Ca2V3O8 [#12], temp. 300 K; r2SCAN+U; lattice thermal conductivity κL in the a direction: 5.5 W m⁻¹ K⁻¹; κph ∥ b: 5.5 W m⁻¹ K⁻¹; LTC along the c-axis: 6.2 W m⁻¹ K⁻¹
Sr2IrRuFe2Sn4 [#21]; DFT-HSE06; density of states within about 0.2 eV of the Fermi energy: 0.318 states/eV per atom; spin polarization near EF: 35.85 %; largest on-site spin moment: 3.296 μB
Ca3Ga4Ge2 [#12]; DFT-r2SCAN; C11: 90.3 GPa; C12: 28.7 GPa; C13: 31.0 GPa; C22: 150 GPa; C23: 28.2 GPa; C33: 114 GPa
Ca2LaTaN4 [#31], electrons; HSE06 + spin-orbit coupling; maximum PF/τ at 300 K: 5.4 ×10¹⁰ W/(m K² s); maximum PF/τ at 600 K: 16 ×10¹⁰ W/(m K² s); maximum PF/τ at 900 K: 32 ×10¹⁰ W/(m K² s)
Ba4Ir2O9 [#164]; DFT-r2SCAN; V/N: 16 Å3/atom
CsLa2PS2 [#164]; r2SCAN+rVV10; mass density: 4.55 g cm⁻³; ΔE vs. competing phases: 4 meV atom⁻¹; cohesive energy: 5.22 eV per atom
C32H28MnO10 [#2]; DFT-HSE06; computed band gap: 2.7 eV
SnGeTe4 [#112]; DFT-HSE06 (remark: doubtful: it includes the strain energy of another functional's geometry); heat of formation: -0.1 eV per atom